We ran SevenNet-l3i5 (machine-learned potential) on Co2Ni2CuAl5 [P2/m] and found that its bulk modulus K is 156 GPa. We ran DFT-PBEsol on ZrTiNb<sub>4</sub>Mo<sub>6</sub> [#12] and found that its bulk modulus K is 210 GPa.